First-principles data

Crystal & Symmetry & Case & Theory & Remark & Result \\
\hline
SrAs & P-62m, no. 189 & conduction electrons & HSE06+SOC & - & Seebeck coefficient at 900 K (doping 1e+18 per cm³) -323 μV/K; Seebeck coefficient at 900 K (doping 1e+19 per cm³) -360 μV/K; Seebeck coefficient at 900 K (doping 1e+20 per cm³) -197 μV/K; Seebeck coefficient at 900 K (doping 1e+21 per cm³) -88 μV/K \\
BaO₂ & C2/c, no. 15 & conduction electrons & HSE06+SOC & - & highest power factor over relaxation time (with a coefficient of at least 100 microvolt per K, 600 K) 28 ×10¹⁰ W/(m K² s) \\
PtAg3 & Pm-3m & - & r2SCAN & - & net moment 0.00 μB per atom \\
BaLi₂P₂ & I4/mmm, no. 139 & - & PBEsol & - & lowest optical phonon at the zone centre (negative if imaginary) 101.8 cm⁻¹ \\
InNbF₃ & Pm-3m, no. 221 & - & PBEsol & doubtful: a missing or small moment may come from starting with too little spin, or none & reflectance at 589 nm 51.15 %; refractive index at 589 nm 0.554; extinction coefficient at 589 nm 1.456; refractive index at 193 nm 1.720; extinction coefficient at 193 nm 0.684 \\
InNaPo₂ & I4/mcm, no. 140 & - & r2SCAN+rVV10 shifted to the HSE06 gap & - & refractive index at 589 nm (across c) 4.06; refractive index at 589 nm (along c) 5.20 \\
Zr₃O & P6₃22, no. 182 & at 300 K & r2SCAN & metallic, and in good metals electrons carry most of the heat; the lattice part leaves out scattering by electrons, so may be too high & electronic thermal conductivity by Wiedemann Franz at 300 K 6.6 W/(m K); lattice thermal conductivity 11 W/(m K); isotopically pure lattice thermal conductivity 13 W/(m K); lattice thermal conductivity in 100 nm grains 7.7 W/(m K); lattice thermal diffusivity 5.6 mm²/s; isochoric heat capacity 2.06 MJ/(m³ K); heat capacity weighted anharmonic linewidth percent of frequency 0.52 \\
SnMnAg₂S₄ & I-4, no. 82 & - & r2SCAN and HSE06 & - & elastic constant (C16) -0.3 GPa \\
InBiNa₂S₄ & P2/m, no. 10 & - & r2SCAN & - & mean electron mass 0.31 electron masses \\
LiInC₂N₄ & Pbcn, no. 60 & - & r2SCAN & - & energy above hull 0.0 meV/atom; cohesive energy 5.09 eV/atom; density 3.54 g/cm³ \\
ZrMg₂O₄ & C2/m, no. 12 & - & r2SCAN & - & mean Bader charge (Mg) 1.75 e; mean Bader charge (Zr) 2.68 e; mean Bader charge (O) -1.54 e \\
C₂₁H₁₄O₂Se & P1, no. 1 & - & r2SCAN+rVV10 & - & energy above hull 212 meV/atom; cohesive energy 5.38 eV/atom; density 1.61 g/cm³ \\
Eu₃B₂S₆ & C2/c, no. 15 & - & r2SCAN & - & field gradient Vzz (B) 2.35 ×10²¹ V/m²; field gradient's asymmetry (B) 0.04; quadrupole coupling size (B) 2.31 MHz; highest NQR line (B) 1.15 MHz \\
C36H34CoN2O6 & P-1 & - & r2SCAN+rVV10 & - & shear modulus 7.1 GPa; Young's modulus 18.4 GPa; Poisson ratio 0.29; density 1.45 g/cm³; hydrostatic bulk modulus 12.8 GPa; universal anisotropy index 5.3 \\
CuPtNi₂ & I4/mmm, no. 139 & - & r2SCAN & - & elastic constant (C11) 279 GPa; elastic constant (C12) 183 GPa; elastic constant (C13) 177 GPa; elastic constant (C33) 285 GPa; elastic constant (C44) 109 GPa; elastic constant (C66) 108 GPa \\
Au₃CaBa & Cmcm, no. 63 & - & r2SCAN & - & plasma frequency 3.54 eV; rms Fermi velocity 5.70 ×10⁵ m/s; resistivity times mean free path 24.2 ×10⁻¹⁶ Ω m²; lowest plasma frequency 3.24 eV; highest plasma frequency 4.03 eV; resistivity times mean free path along best axis 18.4 ×10⁻¹⁶ Ω m² \\